| formula | space group | theory | remark | result |
|---|---|---|---|---|
| monoclinic Sc6P5 | C2/m, no. 12 | r²SCAN | - | volume of the conventional unit cell (22 atoms) 441.8 Å³ |
| trigonal Zn8Nb3Hf | P3m1, no. 156 | r²SCAN | - | volume of the conventional unit cell 181.2 Å³; number of formula units Z 1; volume per atom 15.10 Å³ |
| monoclinic GaNa4I3Cl2 | Cm, no. 8 | r²SCAN+rVV10 | - | volume of the conventional unit cell 579.1 Å³; number of atoms in the cell 20 |
| PbFCl-type SrFBr | - | GGA-PBEsol | - | volume of the conventional unit cell 127.6 Å³; number of atoms in the cell 6 |
| tetragonal Mg2PbH6 | P4/mmm, no. 123 | AM05+SOC | - | volume of the conventional unit cell (9 atoms) 114.1 Å³ |
| tetragonal In3Rb | P4/nmm, no. 129 | r²SCAN+rVV10 | - | volume of the conventional unit cell 517.4 Å³; number of atoms in the cell 16 |
| NbBi2 | I4/mcm | r²SCAN+rVV10 | - | volume of the conventional unit cell (Z = 4) 292.2 Å³ |
| orthorhombic Re2TaTi | Pmmm, no. 47 | GGA-PBEsol | - | volume of the conventional unit cell (4 atoms) 61.25 Å³ |
| tetragonal Sn2CO2 | I-4m2, no. 119 | SevenNet-l3i5 (machine-learned potential) | - | volume of the conventional unit cell 154.1 Å³; number of formula units Z 2 |
| hexagonal CdPd2 | P63/mmc, no. 194 | SCAN+rVV10 | - | volume of the conventional unit cell (6 atoms) 97.40 Å³ |
| monoclinic Sr2SCl2 | C2/m, no. 12 | HSE06+D3(BJ) | - | volume of the conventional unit cell (Z = 2) 285.0 Å³ |
| Ti6Al3CN2 | C2/m | GGA-PBEsol | - | volume of the conventional unit cell (24 atoms) 316.4 Å³ |
| orthorhombic WNbO5 | Pmmm, no. 47 | WC | - | volume of the conventional unit cell 189.3 Å³; number of formula units Z 2 |
| tetragonal AlGaP2 | P-4m2, no. 115 | PET-OMat-S (machine-learned potential) | - | volume of the conventional unit cell (8 atoms) 167.0 Å³ |
| MoSe2 | P-6m2 | GFN1-xTB (tight binding) | doubtful: it relaxed to a cell whose proportions differ from the given one's by over 8% | volume of the conventional unit cell 186.8 Å³; number of atoms in the cell 9; volume per atom 20.76 Å³ |
| orthorhombic AgMoO6As | P212121, no. 19 | r²SCAN | - | volume of the conventional unit cell (36 atoms) 492.8 Å³; volume per atom 13.69 Å³ |
| rock-salt zirconium monosulfide | Fm-3m, no. 225 | LDA | - | volume of the conventional unit cell 134.3 Å³; number of formula units Z 4 |
| GaBP2 | P3m1 | PBE+D3 | - | volume of the conventional unit cell 62.97 Å³; number of formula units Z 1 |
| tetragonal GaB2N2P | I-4m2, no. 119 | r²SCAN+rVV10 | - | volume of the conventional unit cell (12 atoms) 115.2 Å³ |
| tetragonal ZnCaO2 | I41/amd, no. 141 | LAK | - | volume of the conventional unit cell (16 atoms) 196.0 Å³ |
| orthorhombic NiLa2Ge3 | Pmm2, no. 25 | GGA-PBEsol | - | volume of the conventional unit cell (6 atoms) 129.1 Å³ |
| monoclinic gallium(II) iodide | Cm, no. 8 | rev-vdW-DF2 | - | volume of the conventional unit cell (12 atoms) 482.8 Å³; volume per atom 40.23 Å³ |
| SiTe3 | P4/mmm | LDA | - | volume of the conventional unit cell 109.6 Å³; number of atoms in the cell 4 |
| Li2HgSiSe4 | I-4 | r²SCAN+rVV10 | - | volume of the conventional unit cell (Z = 2) 383.4 Å³ |